DFT results

We ran mBEEF on CaBPO<sub>5</sub> [P3<sub>2</sub>21, trigonal] and found that its cell volume is 260.3 Å³ and its number of atoms in the cell is 24.

We ran r2SCAN+D3(BJ) on 1T-TaTe<sub>2</sub> [P-3m1, trigonal] and found that its cell volume (3 atoms) is 81.61 Å³.

When ZnCdS<sub>2</sub> [P-4m2, tetragonal] is calculated with PBEsol, the cell volume is 86.68 Å³, the number of formula units Z is 1 and the volume per atom is 21.67 Å³.

We ran SevenNet-0 (machine-learned potential) on SnAgAu<sub>2</sub> [Fm-3m, cubic] and found that its cell volume (16 atoms) is 318.2 Å³.

When SnO<sub>2</sub> [P3<sub>1</sub>21, trigonal] is calculated with PET-OMAD-S (machine-learned potential), the cell volume (Z = 3) is 148.3 Å³.

We ran SevenNet-l3i5 (machine-learned potential) on HgZn5Se4Te2 [P31m] and found that its cell volume (Z = 1) is 320.3 Å³.

We ran HSE03 on L21 SnCuNi<sub>2</sub> and found that its cell volume is 208.6 Å³ and its number of formula units Z is 4.

We ran r2SCAN on Ga<sub>2</sub>Mo<sub>4</sub>Ti [R-3m, rhombohedral] and found that its cell volume (hexagonal axes) is 353.2 Å³ and its number of formula units Z is 3.

When Zr<sub>2</sub>CaSrO<sub>6</sub> [P4/mmm, tetragonal] is calculated with SevenNet-0 (machine-learned potential), the cell volume is 146.1 Å³, the number of atoms in the cell is 10 and the volume per atom is 14.61 Å³.

We ran r2SCAN on InP<sub>3</sub> [R-3m, rhombohedral] and found that its cell volume (hexagonal axes) is 489.3 Å³ and its number of formula units Z is 6.

When PtTe [P6<sub>3</sub>/mmc, hexagonal] is calculated with PBE, the cell volume (4 atoms) is 89.82 Å³.

We ran MACE-MPA-0 (machine-learned potential) on quartz (SiO<sub>2</sub>) [P3<sub>2</sub>21, trigonal] and found that its cell volume (Z = 3) is 120.3 Å³.